Formula  Space group  Case  Functional  Surface ionization potential (IP) [eV]
Sn7GeO16  Immm  (110) surface, ending in 4 O over Sn3Ge, from the bulk band edges  HSE06  9.21
ordered Mg₀.₅Hg₀.₅O  C2/c  (001) slab, terminated by O over MgHg, from the bulk band edges  HSE06  6.42
HgInAsSe  R3m  (112̄0) slab  r²SCAN+rVV10  5.38
orthorhombic dicalcium silicide  Pnma  (001) slab  r²SCAN  2.67
CsAuF6  R-3  (11-20) surface, 11.9 Å film  HISS  11.41
thallium tungstate  P1̄  (001) slab  r²SCAN+rVV10  6.48
CaAgSb  Pnma  (010) slab, 6.8 Å thick film  r²SCAN  4.28
magnesium nitride  Ia3̄  (111) slab  r²SCAN  3.51